Simulation summary

BEEF-vdW gives Sc2TiO in Cmmm a unit cell volume (8 atoms) of 131.1 Å³ and a volume per atom of 16.39 Å³.

r2SCAN predicts that La3MnN in P4/mmm (remark: doubtful) has a unit cell volume of 127.0 Å³, a number of atoms in the cell of 5 and a volume per atom of 25.39 Å³.

LDA gives Sr2Bi2O2Se3 in C2/m a unit cell volume of 423.4 Å³ and a number of atoms in the cell of 18.

LAK predicts that fluorite-type CoSi2 in Fm-3m has a unit cell volume of 152.7 Å³, a number of formula units Z of 4 and a volume per atom of 12.72 Å³.

PBEsol predicts that CaFeF5 in Immm (remark: doubtful: it relaxed to a cell whose proportions differ from the given one's by over 8%) has a unit cell volume of 206.6 Å³ and a number of formula units Z of 2.

CHGNet 0.3.0 (machine-learned potential) predicts that B19 TiPd has a unit cell volume (Z = 2) of 62.52 Å³.

r2SCAN gives RbSnF5 in C2/c a unit cell volume (Z = 4) of 588.0 Å³.

r2SCAN predicts that K2HfTaO6 in I4/mmm has a unit cell volume (Z = 2) of 268.8 Å³.